Compound, Space group, Theory, Remark, Magnetization M [Bohr magnetons per atom], observed
MnFe₇, I4/mmm, DFT (r2SCAN), -, 2.79, -
NbFe₂Rh₃, P4mm, DFT (r2SCAN), the magnetic order is undecided, 0.95, -
MgNi2O3, Immm, r2SCAN+U, -, 0.00, -
YAg16In7B8S32, I-4, hybrid DFT (HSE06), -, 0.00, -
Na₃Os₄O₁₂, Im-3, DFT (r2SCAN), -, 0.00, -
BaAg4Cd, P6/mmm, DFT-PBEsol, -, 0.00, -
MgSnO₃ (magnesium metastannate), Pnma, DFT (r2SCAN), -, 0.00, -
KLaBi₂O₅, Pnma, DFT (r2SCAN), -, 0.00, -
MgWF₆, R-3, r2SCAN+U, -, 0.25, -
Mg₆CrVO₈, P4/mmm, r2SCAN+U, -, 0.00, -
Zr2Co6C, Fm-3m, DFT (r2SCAN), -, 0.22, -
CoS₂ (cobalt disulphide), Pa-3, PBE+D3, -, 0.32, saturation moment per atom 0.28 μB (ground state)
CrRhIr₆, P4/mmm, DFT (r2SCAN), -, 0.00, -
Fe6PtPd, Fm-3m, WC, -, 2.08, -
Ni₅Rh₆Pt, Cmmm, DFT (r2SCAN), -, 0.83, -
Sr2Zn2Al, Immm, DFT (r2SCAN), -, 0.00, -